DFT results

crystal  symmetry  functional  remark  result
CaGeO4  P1  r2SCAN meta-GGA  -  maximum magnetic moment on an individual atom 0.59 Bohr magnetons; volume magnetization μ_0M 0.02 T
TiAuAl  P6_3/mmc  r2SCAN meta-GGA  -  maximum magnetic moment on an individual atom 0.82 Bohr magnetons; energetic preference for ferromagnetism over the lowest-lying alternative ordering -15 meV per magnetic atom
RbSc8Cl8  R-3m  r2SCAN+rVV10  the magnetic order is undecided  maximum magnetic moment on an individual atom 0.30 Bohr magnetons; volume magnetization μ_0M 0.13 T; absolute value of the spin polarization at E_F 30 %; energetic preference for ferromagnetism over the lowest-lying alternative ordering 0.0 meV per magnetic atom
LuMnCo  Imma  r2SCAN meta-GGA  -  maximum magnetic moment on an individual atom 3.25 Bohr magnetons; volume magnetization μ_0M 0.95 T; absolute value of the spin polarization at E_F 54 %; energetic preference for ferromagnetism over the lowest-lying alternative ordering 45 meV per magnetic atom
CaAgCoF6  Cc  r2SCAN+U  -  maximum magnetic moment on an individual atom 2.60 Bohr magnetons; volume magnetization μ_0M 0.00 T; energetic preference for ferromagnetism over the lowest-lying alternative ordering -12 meV per magnetic atom
Mn2FeSi  F-43m  r2SCAN meta-GGA  -  maximum magnetic moment on an individual atom 2.96 Bohr magnetons; volume magnetization μ_0M 0.52 T; absolute value of the spin polarization at E_F 100 %
TiMnGe  P-62m  r2SCAN meta-GGA  -  maximum magnetic moment on an individual atom 3.37 Bohr magnetons; volume magnetization μ_0M 0.66 T; absolute value of the spin polarization at E_F 23 %; energetic preference for ferromagnetism over the lowest-lying alternative ordering 118 meV per magnetic atom
ZnCoMn2O4  I-42m  r2SCAN+U  the magnetic order is undecided  maximum magnetic moment on an individual atom 4.01 Bohr magnetons; volume magnetization μ_0M 0.35 T; energetic preference for ferromagnetism over the lowest-lying alternative ordering -123 meV per magnetic atom